Calculated properties

We ran HSE06 with spin-orbit coupling where it matters, at 300 K on RhSiSe (P2₁/c) (carriers: holes) and found that its density of states effective mass of holes calculated with the HSE06 hybrid functional is 0.86 mₑ.